At the DFT-PBE level, a (111) slab of L12-ordered Fe3Pt (10.6 Å slab) shows a work function of 4.94 eV. At the r2SCAN+U level, CsVOF3 in Pbam (remark: the magnetic order is undecided) shows a largest atomic moment of 0.73 μB and a magnetisation of 0.11 T. At the hybrid DFT (HSE06) level, LuCd2NbO6 in R3 shows a formation energy of -2.34 eV/atom. At the PBEsol+DMFT at 600 K with a fixed double counting, paramagnetic level, Fe3Ir3Ga2 in I-42d shows a paramagnet's gap by DMFT of 0.0 eV, a largest instantaneous local moment along one axis by DMFT of 2.90 μB and a paramagnet's largest lasting local moment along one axis by DMFT of 2.7 μB. According to PET-MAD-S 1.6 (machine-learned potential), Ga2AlSbAs2 in Cm (+2% biaxial (001) strain at constant perpendicular cell length) has an energy relative to the unstrained cell of 8.456 meV/atom and a mean in-plane stress, positive in tension of 2.626 GPa. At the DFT (r2SCAN) level, Ni(CN)2 in C2/m shows a volume of 15.2 Å³/atom. At the DFT-PBEsol level, fluorite-type PtSn2 shows a logarithmic mean energy of the phonons that couple of 9.3 meV and a product of λ and the phonons' mean square energy of 46 meV². According to r2SCAN+rVV10, MoIn4S2 in P3m1 has a formation energy of -0.39 eV/atom. According to DFT (r2SCAN), Ra2FeO4 in I4/mmm has a density of 8.49 g/cm³, an energy above competing phases of 47 meV/atom, a cohesive energy of 5.01 eV/atom and a states at Fermi level of 0.11 per eV per atom. According to DFT (r2SCAN), WNb in Pm-3m (in the WMo lattice) has an electron-phonon coupling constant λ of 0.253 and an electrons' mean free path at 300 K of 19.61 nm. At the DFT (r2SCAN) level, TlCu2S2 in I4/mmm shows a density of 6.83 g/cm³, an energy above competing phases of -12 meV/atom, a cohesive energy of 3.51 eV/atom and a states at Fermi level of 0.51 per eV per atom. According to r2SCAN+rVV10, Ba2PdUO6 in I4/m has a density of 7.66 g/cm³, an energy above competing phases of 34 meV/atom and a cohesive energy of 6.02 eV/atom. According to r2SCAN+U, HfVO3 in R3c has a net magnetic moment of 0.00 μB/atom. According to SevenNet-0 (machine-learned potential), LiBaAs in P-6m2 has a lowest optical phonon at the zone centre (negative if imaginary) of 36.92 cm⁻¹. According to DFT-PBE, EuNi2As2 in P4/nmm has a density of 8.24 g/cm³, a cohesive energy of 4.23 eV/atom and a states at Fermi level of 0.87 per eV per atom. According to PBE+U, Cd2MnUO6 in C2/c has a largest atomic moment of 4.23 μB, a magnetisation of 0.00 T and a lead of parallel spins over the best other order of -1 meV per magnetic atom.